DFT results

Calculations on MgHg2ZnTe4 in R3m with DFT-PBEsol yield a unit cell volume (hexagonal axes) of 781.3 Å³ and a number of formula units Z of 3.

Calculations on TiPtSSe3 in P3m1 with PBE+D3(BJ) yield a unit cell volume (Z = 1) of 120.9 Å³.

With PBE+U, we obtain for KFeSnO4 in Pnma a unit-cell volume of 575.1 Å³, a number of formula units Z of 4 and a volume per atom of 20.54 Å³.

Calculations on TiBiFe2O6 in C2/m with DFT-PBEsol (remark: not the ground state) yield a cell volume V (20 atoms) of 240.2 Å³.

Calculations on HfRhAu in P4/nmm with DFT (r2SCAN) yield a volume of the unit cell (6 atoms) of 104.0 Å³ and a volume per atom of 17.34 Å³.

Calculations on Tl2Cu2SnTe4 in Fmm2 with r2SCAN+rVV10 yield a conventional cell volume (36 atoms) of 1015 Å³ and a volume per atom of 28.19 Å³.

Calculations on Cr3IrN in Pm-3m with DFT (r2SCAN) (remark: doubtful: the cells may be in different spin or electronic states, so their differences needn't come from the stated change) yield a volume of the conventional unit cell (Z = 1) of 54.30 Å³ and a volume per atom of 10.86 Å³.

Calculations on CaMg2As2 in P-3m1 with PET-OMat-S+D3(BJ) (machine-learned potential) yield a unit cell volume of 113.2 Å³ and a number of formula units Z of 1.

Calculations on Cu5Au2Al in I4/mmm with MACE-MPA-0 (machine-learned potential) yield a unit-cell volume of 221.2 Å³ and a number of formula units Z of 2.

With hybrid DFT (HSE06), we obtain for BaCu3NbO5 in P2221 a unit cell volume (Z = 2) of 296.6 Å³.

Calculations on W3InO9 in P6mm with DFT-PBEsol yield a volume of the unit cell of 182.3 Å³ and a number of formula units Z of 1.

With DFT-PBEsol, we obtain for CaEu2Zn2Ga in I4mm a unit cell volume of 576.9 Å³ and a number of atoms in the cell of 24.

Calculations on AuSn2 in I4/mmm with DFT (LDA) yield a unit cell volume (Z = 2) of 133.8 Å³.

With SG4, we obtain for Ta2PdPtGe2 in Pmc21 a conventional cell volume (12 atoms) of 186.9 Å³.

With WC, we obtain for SrMgHg2In2 in P-3m1 a unit cell volume (Z = 1) of 153.0 Å³.

Calculations on AlB2-type ScB2 in P6/mmm with DFT-PBEsol yield a cell volume V of 29.57 Å³, a number of atoms in the cell of 3 and a volume per atom of 9.856 Å³.